Computed values

Formula	Space group	Method	Result
Ag<sub>4</sub>AlZn<sub>2</sub>	No. 65	HSE03	unit cell volume 246.2 Å³; number of atoms in the cell 14
CuLiSb	No. 216	PBEsol	volume of the conventional unit cell 212.5 Å³; number of formula units Z 4
BiIn<sub>2</sub>S	No. 70	PET-OMat-S (machine-learned potential)	unit-cell volume 880.0 Å³; number of formula units Z 8
AsGa<sub>8</sub>Sb<sub>7</sub>	No. 216	PBEsol	volume of the unit cell (64 atoms) 1778 Å³
Ga<sub>12</sub>IrSm<sub>4</sub>	No. 229	r2SCAN	unit-cell volume 646.0 Å³; number of atoms in the cell 34
Al<sub>3</sub>Cu<sub>2</sub>Ni	No. 65	r2SCAN	conventional cell volume 149.4 Å³; number of formula units Z 2; volume per atom 12.45 Å³
AlCuO<sub>12</sub>Sb<sub>4</sub>	No. 10	SevenNet-l3i5 (machine-learned potential)	conventional cell volume 211.7 Å³; number of formula units Z 1; volume per atom 11.76 Å³
Al2S2Se	Imm2	PET-OMAD-S+D3(BJ) (machine-learned potential)	cell volume V (10 atoms) 210.9 Å³
B<sub>2</sub>HfV	No. 38	r2SCAN	unit cell volume 88.00 Å³; number of atoms in the cell 8
C<sub>3</sub>NbTi<sub>5</sub>	No. 12	r2SCAN	unit cell volume 478.8 Å³; number of formula units Z 4
As<sub>2</sub>BGa	No. 122	r2SCAN	unit-cell volume 283.5 Å³; number of formula units Z 4; volume per atom 17.72 Å³
Al<sub>3</sub>As<sub>4</sub>B	No. 215	r2SCAN+D3(BJ)	unit cell volume 161.7 Å³; number of atoms in the cell 8
AgHgLa<sub>4</sub>MgSn	No. 47	LDA	unit cell volume 224.2 Å³; number of formula units Z 1
PdV<sub>5</sub>	No. 12	PBE	unit cell volume (Z = 2) 164.2 Å³
Cl<sub>6</sub>Cu<sub>2</sub>Sn	No. 146	SevenNet-l3i5+D3(BJ) (machine-learned potential)	volume of the unit cell (hexagonal axes, 27 atoms) 629.7 Å³
cubic BiLi<sub>3</sub>	-	PBE	cell volume (16 atoms) 312.1 Å³